Calculated properties

* trigonal Ag3KS2 (#164): r2SCAN+rVV10 unit cell volume 153.6 Å³, number of formula units Z 1
* tetragonal AlInZn (#99): PBEsol unit cell volume 59.52 Å³, number of atoms in the cell 3
* orthorhombic Au2Pd3Sb (#65): r2SCAN unit cell volume (Z = 2) 202.4 Å³
* monoclinic Fe2S3 (#9): r2SCAN unit cell volume 425.8 Å³, number of formula units Z 4
* monoclinic Al3GaBN5 (#8): r2SCAN unit cell volume 192.6 Å³, number of formula units Z 2
* Co2PdP (Cmcm): r2SCAN unit cell volume (Z = 4) 189.8 Å³, volume per atom 11.86 Å³
* hexagonal SiC (#194): CHGNet 0.3.0 (machine-learned potential) unit cell volume 33.66 Å³, number of atoms in the cell 4
* triclinic MnNa2KF6 (#2): r2SCAN+U unit cell volume (20 atoms) 270.0 Å³
* tetragonal Al4CoPt (#97): PBE unit cell volume 183.4 Å³, number of formula units Z 2, volume per atom 15.28 Å³
* monoclinic AlGaP2 (#8): PBE unit cell volume 335.1 Å³, number of formula units Z 4
* CaTi4Se8 (R-3m): GFN1-xTB (tight binding) (remark: doubtful: it relaxed to a cell whose proportions differ from the given one's by over 8%) unit cell volume (hexagonal axes, 39 atoms) 745.4 Å³
* monoclinic C12H12O4 (#12): r2SCAN+rVV10 unit cell volume 481.0 Å³, number of atoms in the cell 56, volume per atom 8.590 Å³
* hexagonal CrZrAs (#189): r2SCAN unit cell volume 151.2 Å³, number of formula units Z 3
* Zn2Te3O8 (C2/c): RPBE (remark: it relaxed far from the starting structure) unit cell volume (Z = 4) 1010 Å³
* cubic PbAuAs (#198): WC unit cell volume (12 atoms) 287.5 Å³
* monoclinic BiIn5S2Se2Te5 (#8): r2SCAN+D3(BJ) unit cell volume (30 atoms) 897.5 Å³, volume per atom 29.92 Å³